DFT results

| compound | symmetry | method | unit-cell volume [Å³] | number of formula units Z |
|---|---|---|---|---|
| Al2InN3 | Immm, no. 71 | LDA | 116.2 | 2 |